Calculated properties

formula, space group, case, functional, result
tetragonal Ag4SeS, No. 109, -, r²SCAN+rVV10, Vzz(Se) 13.7 ×10²¹ V/m²; EFG asymmetry (Se) 0.01; Vzz(S) 8.07 ×10²¹ V/m²; EFG asymmetry (S) 0.10; S NQCC (absolute value) 13.5 MHz; S NQR frequency ν_NQR (highest line) 6.78 MHz
orthorhombic Ga4Ca3, No. 71, -, r2SCAN meta-GGA, mean Bader charge on calcium atoms 1.37 e; mean Bader charge on gallium atoms -1.02 e
CuAl0.5In0.5Te2, No. 122, random-alloy phase, r²SCAN+rVV10, formation energy from the elements -0.36 eV/atom
tetragonal USbTe, No. 129, -, r²SCAN+rVV10, CIELAB lightness L* 63; redness (a*) 0.00; CIELAB yellow-blue coordinate b* -8; chroma (C*ab) 8
ScRhCuSi2, I-4m2, -, r2SCAN meta-GGA, mean Bader charge on scandium atoms 1.62 e; mean Bader charge on rhodium atoms -1.23 e; mean Bader charge on copper atoms -0.18 e; mean Bader charge on silicon atoms -0.11 e
AgGaSeS, Cc, electrons, r²SCAN + SOC, thermoelectric power at 600 K and a carrier density of 1e+18 cm⁻³ -339 μV K⁻¹; thermoelectric power at 600 K and a carrier density of 1e+19 cm⁻³ -159 μV K⁻¹; thermoelectric power at 600 K and a carrier density of 1e+20 cm⁻³ -50 μV K⁻¹
hexagonal Ga3Co2Ti3, No. 193, "double counting: fixed, bands: pbesol, kelvin: 600", PBEsol+DMFT at 600 K with a fixed double counting, magnetic-ion contribution to the states at the poorer edge of the DMFT gap (0 if there is no gap or a wide band sets it) 0.00 %
K6H4S, Cmcm, -, r²SCAN+rVV10, formation energy relative to the convex hull 34 meV per atom; E_coh per atom 2.17 eV/atom; volumetric mass density 1.64 g/cc